Formula, Space group, Functional, Zero-frequency electronic refractive index, Electronic contribution to the dielectric constant, Real part of the complex refractive index at 589 nm, Static electronic birefringence, Birefringence Δn at 589 nm, Direct absorption edge (α = 1 μm⁻¹) [eV]
FrAgO, "I4/mmm, No. 139", r²SCAN+rVV10 shifted to the HSE06 gap, 2.01, 4.03, 2.10, 0.133, 0.171, 3.06